Simulation summary

formula, space group, system, functional, result
Sc3In3ZrSe8, R-3m, "N on Se's site, site 18h at 0.17 0.83 0.57, in the growth that favours it most", r²SCAN+rVV10 with HSE06 band edges, ΔEf(q = 0) with the Fermi energy at the VBM 1.20 eV; ΔEf(q = -1) with the Fermi energy at the VBM 1.20 eV
Sc5HfAl6, Immm, -, r2SCAN meta-GGA, imaginary dielectric function ε2 (interband only) at 0.5 eV 31; imaginary dielectric function ε2 (interband only) at 0.75 eV 21; imaginary dielectric function ε2 (interband only) at 1 eV 23; imaginary dielectric function ε2 (interband only) at 1.25 eV 25; imaginary dielectric function ε2 (interband only) at 1.5 eV 30; imaginary dielectric function ε2 (interband only) at 2 eV 30
AlB2N3, No. 176, -, M08-SO, calculated direct band gap 6.648 eV
BaCaZn3, Cmcm, -, r2SCAN meta-GGA, stiffness matrix element C11 33.9 GPa; stiffness matrix element C12 25.2 GPa; stiffness matrix element C13 27.2 GPa; stiffness matrix element C22 41.8 GPa; stiffness matrix element C23 34.2 GPa; stiffness matrix element C33 47.7 GPa
AgBi2O4, No. 130, -, r2SCAN meta-GGA, in-plane (ab) hole effective mass 5.4 m_e; c-axis hole effective mass 4.3 m_e
Ba2ScBiO6, R-3, "neutral O vacancy, 30-atom cell", HSEsol, calculated largest eigenvalue gap in the neighborhood of the Fermi level 2.458 eV; calculated energy separation between the highest filled and lowest empty states 2.458 eV
CoPd, No. 221, on the lattice of CoNi, PBEsol+DMFT, largest long-lived d-shell local moment in the paramagnetic state 1.401 μB; largest unscreened (instantaneous) d-shell local moment 1.785 μB; quasiparticle mass enhancement 1/Z 4.406
TaSiP, No. 129, -, MACE-MPA-0 (machine-learned potential), VRH shear modulus G 93.53 GPa; isotropic Young's modulus in the Voigt–Reuss–Hill (VRH) scheme 233.4 GPa; elastic stiffness coefficient c11 253.7 GPa; elastic stiffness coefficient c12 102.4 GPa; elastic stiffness coefficient c13 94.54 GPa; elastic stiffness coefficient c33 301.1 GPa
InGa2Te4, No. 111, -, r²SCAN+rVV10, imaginary dielectric function ε2 (interband only) at 3 eV 9.2; imaginary dielectric function ε2 (interband only) at 5 eV 12
KGaTe2, No. 140, -, r²SCAN+rVV10, ρ 4.80 g/cm^3; decomposition energy (negative if stable) -54 meV atom⁻¹; E_coh 3.08 eV atom⁻¹
Lu2Br5, No. 11, +3% uniaxial strain along [010], HSE06+D3(BJ), volume 27.2 Å^3/atom
monoclinic HfO2, P21/c, F on O's site next to Ti on Hf's site, HSE06 hybrid DFT, pairing energy (isolated defects minus complex) for Fermi level at the host's own trapped hole's level -0.08 eV; pairing energy (isolated defects minus complex) for Fermi level in the middle of the gap 0.12 eV; pairing energy (isolated defects minus complex) for Fermi level at the conduction band minimum 0.74 eV; pairing energy (isolated defects minus complex) for neutral defects 2.35 eV
cubic RbCl(110) on top of monoclinic ZrS3(001), -, -, r²SCAN+rVV10, work of interfacial separation 0.208 J m⁻²; minimum atom–atom distance between film and substrate 3.42 angstrom; interfacial dipole energy -0.0879 eV
Mo2B on c-BN(001), -, -, r2SCAN meta-GGA, interface energy E_int 4.20 J m⁻²
Hf4MoN4, No. 87, on the lattice of Hf4ZrN4, r2SCAN meta-GGA, K0 199 GPa
La3Ag3Ga2, No. 63, -, r2SCAN meta-GGA, real relative permittivity (n² − k²) at 633 nm -5.0; ε2 at 633 nm 16